First-principles data

With DFT-r2SCAN, we obtain for tetragonal Zr3Mn2Au (P4/mmm, no. 123) an interband ε2 (3 eV) of 11 and an interband ε2 (5 eV) of 7.8. Calculations on orthorhombic CuAg4Ga2 (Cmmm, no. 65) with DFT-r2SCAN yield an interband ε2 (0.5 eV) of 46, an interband ε2 (0.75 eV) of 41, an interband ε2 (1 eV) of 33, an interband ε2 (1.25 eV) of 31, an interband ε2 (1.5 eV) of 26 and an interband ε2 (2 eV) of 19. With DFT-r2SCAN, we obtain for tetragonal SrIr2GeSi (P4/nmm, no. 129) an interband ε2 (3 eV) of 9.9 and an interband ε2 (5 eV) of 5.4. Calculations on orthorhombic LaPdCd2 (Cmcm, no. 63) with DFT-r2SCAN yield an interband ε2 (3 eV) of 11 and an interband ε2 (5 eV) of 6.2.